Simulation summary

PaFeSi2 (Pnma)
functional: r²SCAN
electric field gradient V<sub>zz</sub> at Fe: -4.11 ×10²¹ V/m²
iron electric field gradient (EFG) asymmetry parameter: 0.64

potassium bismuth oxide K<sub>3</sub>BiO<sub>4</sub> (P-1, triclinic), at T = 300 K
functional: r²SCAN
lattice thermal conductivity κ<sub>L</sub>: 1.2 W/m·K
κ<sub>lat</sub> without phonon-isotope scattering: 1.2 W/m·K
lattice thermal conductivity at a grain size of 100 nm: 0.99 W/m·K
thermal diffusivity of the lattice: 0.61 mm²/s
volumetric heat capacity at constant volume: 1.91 MJ/(m³ K)
heat-capacity-weighted mean anharmonic linewidth relative to frequency (%): 5.7

molybdenum tungsten selenide MoWSe<sub>6</sub> (P4/n, tetragonal)
functional: PBEsol
remark: doubtful: it relaxed to a cell whose proportions differ from the given one's by over 8%
effective mass of electrons: 0.31 m₀

iron zirconium fluoride FeZrF<sub>6</sub> (Immm, orthorhombic)
functional: r2SCAN+U
V/N: 16.9 Å³/atom

Ca3CdBr6Cl2 (C2/m)
functional: r²SCAN
r²SCAN energy gap without spin-orbit interaction: 3.82 eV

La2CoSb3 (P4/nmm)
functional: r2SCAN+rVV10
V/N: 27.6 Å³/atom

Ca<sub>4</sub>BiNTe (Cmcm, orthorhombic)
functional: r2SCAN+SOC
remark: The undoped crystal's own electrons and holes change the coefficient by 10 μV/K or more up to 10¹⁸ per cm³ at 900 K, and the second set's often at heavier doping and lower temperature too. Those values hang on the gap, and on giving electrons and holes the same relaxation time. r2SCAN usually makes a gap too narrow. HSE06 gives these bands a gap of 0.87 eV
undoped electrical conductivity over relaxation time along the a axis at 300 K: 7.7e-06 ×10¹⁸ per Ω m s
undoped electrical conductivity over relaxation time along the a axis at 600 K: 0.0076 ×10¹⁸ per Ω m s
undoped electrical conductivity over relaxation time along the a axis at 900 K: 0.10 ×10¹⁸ per Ω m s
b-axis electrical conductivity per relaxation time σ/τ of the undoped material at 300 K: 6.7e-06 ×10¹⁸ per Ω m s
b-axis electrical conductivity per relaxation time σ/τ of the undoped material at 600 K: 0.0057 ×10¹⁸ per Ω m s
b-axis electrical conductivity per relaxation time σ/τ of the undoped material at 900 K: 0.069 ×10¹⁸ per Ω m s

delta-Cu<sub>7</sub>In<sub>3</sub>
functional: r²SCAN
bulk elastic modulus: 118 GPa

rubidium potassium copper oxide Rb<sub>2</sub>KCuO<sub>2</sub> (Pnnm, orthorhombic)
functional: r2SCAN+SOC
valence-band spin splitting Δ<sub>v</sub>: 0.00 meV
spin-splitting coefficient α<sub>VB</sub>: 0.00 eV Å
spin splitting of the conduction band: 0.00 meV
spin-splitting strength α in the conduction band: 0.00 eV Å

HgZnGeS<sub>4</sub> (I-4, tetragonal)
functional: r²SCAN
hole effective mass in the ab plane: 0.70 m₀
hole effective mass along the c axis: 6.6 m₀

Nb<sub>2</sub>PdSe<sub>2</sub>S<sub>4</sub> (40-1) (C2/m, monoclinic), S termination above S, Nb, Se and Pd
functional: r2SCAN+rVV10
surface energy σ: 0.34 J/m2

PtO2 (P63mc), N on O's site, site 2b at 1/3 2/3 0.39, in equilibrium with the phases into which the crystal would decompose
functional: r2SCAN+rVV10 with HSE06 band edges
defect formation energy ΔH<sub>D</sub>,q (q = +1, E<sub>F</sub> = E<sub>V</sub>): 2.43 eV
defect formation energy ΔH<sub>D</sub>,q (q = 0, E<sub>F</sub> = E<sub>V</sub>): 3.04 eV
defect formation energy ΔH<sub>D</sub>,q (q = -1, E<sub>F</sub> = E<sub>V</sub>): 4.94 eV

manganese aluminum silicide MnAlSi (I4mm, tetragonal), electrons in the conduction band
functional: HSE06+SOC
Seebeck coefficient α for a doping density of 1e+18/cm³ at 300 K: -606 μV K⁻¹
Seebeck coefficient α for a doping density of 1e+19/cm³ at 300 K: -409 μV K⁻¹
Seebeck coefficient α for a doping density of 1e+20/cm³ at 300 K: -228 μV K⁻¹
Seebeck coefficient α for a doping density of 1e+21/cm³ at 300 K: -99 μV K⁻¹

pseudo-hollandite TlCr<sub>5</sub>S<sub>8</sub>
functional: r²SCAN
elastic constant C<sub>44</sub>: 38.7 GPa
elastic constant C<sub>55</sub>: 35.3 GPa
elastic constant C<sub>66</sub>: 39.8 GPa
elastic constant C<sub>15</sub>: 5.1 GPa
elastic constant C<sub>25</sub>: 8.3 GPa
elastic constant C<sub>35</sub>: 15.8 GPa

magnesium lead tin selenide MgPb<sub>3</sub>Sn<sub>2</sub>Se<sub>6</sub> (P3m1, trigonal), uniaxial [11-20] strain of +2%
functional: r²SCAN
a: 4.246 Å
lattice parameter c: 20.84 Å
ρ: 6.839 g/cm^3
⟨d<sub>NN</sub>⟩: 2.967 Å
shortest center-to-vertex distance in the Se coordination polyhedron: 2.800 Å
maximum first-shell bond length around selenium: 3.106 Å

amorphous Al63Hf16Zr16Si5 oxide
functional: r2SCAN+rVV10
remark: a learned potential made the glass
harmonic heat capacity at 500 K: 0.646 kJ/(kg K)
harmonic heat capacity at 600 K: 0.677 kJ/(kg K)